Calculated properties

Crystal; Symmetry; Method; Interband ε2 at 3 eV; Interband ε2 at 5 eV
Sc2CoCu; P4/mmm; r²SCAN; 10; 6.8